When B2Mg2Rh5W [P4/mbm] is calculated with r2SCAN meta-GGA, the colour CIELAB (L*) is 74, the colour CIELAB (a*) is 1, the colour CIELAB (b*) is -3 and the colour CIELAB (C*) is 3.
When CaThB8 [Cmmm] is calculated with r2SCAN meta-GGA, the colour CIELAB (L*) is 65, the colour CIELAB (a*) is -3, the colour CIELAB (b*) is 7 and the colour CIELAB (C*) is 8.
We ran r2SCAN meta-GGA on Y2PtCu3Ga4 [P-4m2] and found that its colour CIELAB (L*) is 80, its colour CIELAB (a*) is 7, its colour CIELAB (b*) is 12 and its colour CIELAB (C*) is 14.
When Ga4Ru2Y3 [C2/m] is calculated with r2SCAN meta-GGA, the colour CIELAB (L*) is 76, the colour CIELAB (a*) is 0.00, the colour CIELAB (b*) is 3 and the colour CIELAB (C*) is 3.
When TbPtP [P-6m2] is calculated with r2SCAN meta-GGA, the colour CIELAB (L*) is 71, the colour CIELAB (a*) is 2, the colour CIELAB (b*) is 7 and the colour CIELAB (C*) is 8.
We ran r2SCAN meta-GGA on B4Ca2PtRh4 [Fmmm] and found that its colour CIELAB (L*) is 77, its colour CIELAB (a*) is 1, its colour CIELAB (b*) is 10 and its colour CIELAB (C*) is 10.
We ran r2SCAN meta-GGA on La2Rh4Ge3Si [P-4m2] and found that its colour CIELAB (L*) is 73, its colour CIELAB (a*) is 3, its colour CIELAB (b*) is 1 and its colour CIELAB (C*) is 3.
We ran r2SCAN meta-GGA on CuMgSbSe3 [P2_1/m] and found that its colour CIELAB (L*) is 71, its colour CIELAB (a*) is -3, its colour CIELAB (b*) is -4 and its colour CIELAB (C*) is 5.